DFT results

| Formula | Space group | Theory | Result |
|---|---|---|---|
| BaLiP | P63/mmc, no. 194 | PBEsol+D3 | volume of the conventional unit cell 145.9 Å³; number of atoms in the cell 6 |
| zavaritskite (bismuth oxyfluoride) | P4/nmm, no. 129 | r2SCAN | unit cell volume 91.26 Å³; number of atoms in the cell 6 |